| Formula | Symmetry | Method | Result |
|---|---|---|---|
| MgAl4VO8 | R3m | r²SCAN+U | electric field gradient V$_{zz}$ at Mg -0.30 ×10²¹ V/m²; asymmetry parameter of the electric field gradient at Mg 0.00; magnitude of the Mg quadrupole coupling constant 1.42 MHz; highest pure quadrupole resonance frequency of magnesium 0.427 MHz; electric field gradient V$_{zz}$ at V -1.49 ×10²¹ V/m²; asymmetry parameter of the electric field gradient at V 0.00 |
| Al$_3$MnNb$_{12}$ | No. 47 | DFT-r2SCAN | electric field gradient V$_{zz}$ at Mn 0.22 ×10²¹ V/m²; asymmetry parameter of the electric field gradient at Mn 0.69; magnitude of the Mn quadrupole coupling constant 1.79 MHz; highest pure quadrupole resonance frequency of manganese 0.498 MHz |
| Br$_3$CdH$_4$N | No. 62 | r²SCAN+rVV10 | electric field gradient V$_{zz}$ at N -0.25 ×10²¹ V/m²; asymmetry parameter of the electric field gradient at N 0.53; magnitude of the N quadrupole coupling constant 0.124 MHz; highest pure quadrupole resonance frequency of nitrogen 0.110 MHz; electric field gradient V$_{zz}$ at Cd -3.06 ×10²¹ V/m²; asymmetry parameter of the electric field gradient at Cd 0.89 |
| Au$_2$CaSn$_3$ | No. 12 | DFT-r2SCAN | electric field gradient V$_{zz}$ at Ca 1.75 ×10²¹ V/m²; asymmetry parameter of the electric field gradient at Ca 0.15; magnitude of the Ca quadrupole coupling constant 1.73 MHz; highest pure quadrupole resonance frequency of calcium 0.370 MHz |
| La2MnIr2 | Immm | DFT-r2SCAN | electric field gradient V$_{zz}$ at La 8.48 ×10²¹ V/m²; magnitude of the La quadrupole coupling constant 42.2 MHz; highest pure quadrupole resonance frequency of lanthanum 9.02 MHz; electric field gradient V$_{zz}$ at Mn 9.05 ×10²¹ V/m²; asymmetry parameter of the electric field gradient at Mn 0.66 |
| TaW$_8$ | No. 139 | DFT-r2SCAN | electric field gradient V$_{zz}$ at Ta -4.42 ×10²¹ V/m²; asymmetry parameter of the electric field gradient at Ta 0.00; magnitude of the Ta quadrupole coupling constant 339 MHz; highest pure quadrupole resonance frequency of tantalum 72.6 MHz |
| NiPtSi2 | P21/m | DFT-r2SCAN | electric field gradient V$_{zz}$ at Ni -2.48 ×10²¹ V/m²; asymmetry parameter of the electric field gradient at Ni 0.17; magnitude of the Ni quadrupole coupling constant 9.73 MHz; highest pure quadrupole resonance frequency of nickel 4.89 MHz |
| V3Mo2Mn | Cmmm | DFT-r2SCAN | electric field gradient V$_{zz}$ at Mn -0.99 ×10²¹ V/m²; asymmetry parameter of the electric field gradient at Mn 0.00; magnitude of the Mn quadrupole coupling constant 7.89 MHz; highest pure quadrupole resonance frequency of manganese 2.37 MHz |
| K$_3$PuS$_6$Y$_2$ | No. 12 | r²SCAN+rVV10 | electric field gradient V$_{zz}$ at Y 2.01 ×10²¹ V/m²; asymmetry parameter of the electric field gradient at Y 0.01 |
| BaCa$_2$LaPd | No. 123 | DFT-r2SCAN | electric field gradient V$_{zz}$ at Ba 1.61 ×10²¹ V/m²; asymmetry parameter of the electric field gradient at Ba 0.00; magnitude of the Ba quadrupole coupling constant 9.18 MHz; highest pure quadrupole resonance frequency of barium 4.59 MHz; electric field gradient V$_{zz}$ at Ca -4.96 ×10²¹ V/m²; asymmetry parameter of the electric field gradient at Ca 0.12 |
| CaCl$_5$CsHg | No. 15 | r²SCAN+rVV10 | electric field gradient V$_{zz}$ at Cs 6.21 ×10²¹ V/m²; asymmetry parameter of the electric field gradient at Cs 0.46; magnitude of the Cs quadrupole coupling constant 0.515 MHz; highest pure quadrupole resonance frequency of cesium 0.108 MHz; electric field gradient V$_{zz}$ at Ca -2.71 ×10²¹ V/m²; asymmetry parameter of the electric field gradient at Ca 0.36 |
| VNiPd6 | P4/mmm | DFT-r2SCAN | electric field gradient V$_{zz}$ at V -1.68 ×10²¹ V/m²; asymmetry parameter of the electric field gradient at V 0.00; magnitude of the V quadrupole coupling constant 2.12 MHz; highest pure quadrupole resonance frequency of vanadium 0.453 MHz; electric field gradient V$_{zz}$ at Ni 10.8 ×10²¹ V/m²; asymmetry parameter of the electric field gradient at Ni 0.00 |